Calculated properties

formula, space group, functional, work of adhesion to Al(001) (r2SCAN+rVV10) [J m-2]
HfZr4Ta2Nb3Al30, I4mm, r²SCAN+rVV10, 3.85